## cubic PdLuAs [F-43m]
r²SCAN results
conventional cell volume: 244.8 Å³
number of formula units Z: 4

## orthorhombic Al3GaP2As2 [Amm2]
r²SCAN results
volume of the conventional unit cell: 345.5 Å³
number of formula units Z: 2

## orthorhombic Sn2CoNiPd4 [Pmmm]
r²SCAN results
cell volume (8 atoms): 120.7 Å³

## cubic Mo2NbZr [Fm-3m]
PBEsol results
cell volume V (16 atoms): 272.7 Å³

## monoclinic URa2K3O6 [C2/m]
r2SCAN+U results
unit cell volume (24 atoms): 485.3 Å³

## FeB-type NiY [Pnma]
PBE results
cell volume: 162.3 Å³
number of formula units Z: 4

## tetragonal Zn8Au3AgTi4 [I4/mmm]
PBEsol results
unit cell volume (32 atoms): 488.1 Å³
volume per atom: 15.25 Å³

## cubic Al4HfSc [F-43m]
r²SCAN results
unit-cell volume (24 atoms): 419.3 Å³
volume per atom: 17.47 Å³